Ag<sub>2</sub>Ga<sub>2</sub>TeS<sub>3</sub> in C2 by r²SCAN (remark: signs depend on the cell's orientation) => r<sub>12</sub> 1.48 pm/V, r<sub>61</sub> 0.76 pm/V
Ba<sub>2</sub>Si<sub>5</sub>N<sub>8</sub> in Pmn2<sub>1</sub> by r²SCAN (remark: signs depend on the cell's orientation) => r<sub>23</sub> 0.66 pm/V, r<sub>13</sub> 0.51 pm/V, r<sub>33</sub> -0.46 pm/V, r<sub>42</sub> 0.28 pm/V, r<sub>51</sub> 0.22 pm/V
Al<sub>2</sub>Se<sub>3</sub> in Cc by r²SCAN (remark: signs depend on the cell's orientation) => r<sub>11</sub> 0.30 pm/V, r<sub>31</sub> -0.23 pm/V, r<sub>62</sub> -0.04 pm/V, r<sub>21</sub> 0.04 pm/V
ZnGaAlTe<sub>2</sub>Se<sub>2</sub> in P1 by r2SCAN and r2SCAN+rVV10 (remark: signs depend on the cell's orientation) => r<sub>53</sub> 0.59 pm/V, r<sub>42</sub> -0.58 pm/V, r<sub>32</sub> 0.58 pm/V, r<sub>23</sub> -0.56 pm/V, r<sub>51</sub> 0.46 pm/V, r<sub>13</sub> 0.44 pm/V
BaNbO2N in P4mm by r²SCAN (remark: signs depend on the cell's orientation) => r<sub>51</sub> -18.0 pm/V, r<sub>13</sub> -6.46 pm/V, r<sub>33</sub> -4.88 pm/V
Cu<sub>2</sub>InAlSe<sub>3</sub>S in P1 by r²SCAN (remark: signs depend on the cell's orientation) => r<sub>33</sub> 0.29 pm/V, r<sub>32</sub> 0.28 pm/V, r<sub>21</sub> -0.21 pm/V, r<sub>62</sub> -0.20 pm/V, r<sub>12</sub> -0.17 pm/V, r<sub>61</sub> -0.05 pm/V
AgCuSc<sub>2</sub>O<sub>4</sub> in P-6m2 by r²SCAN (remark: signs depend on the cell's orientation) => r<sub>22</sub> 0.18 pm/V
CaAu<sub>2</sub>F<sub>12</sub> in C2 by r2SCAN and r2SCAN+rVV10 (remark: signs depend on the cell's orientation) => r<sub>61</sub> -0.64 pm/V, r<sub>32</sub> -0.61 pm/V, r<sub>43</sub> -0.43 pm/V, r<sub>52</sub> -0.35 pm/V, r<sub>22</sub> 0.26 pm/V, r<sub>12</sub> -0.22 pm/V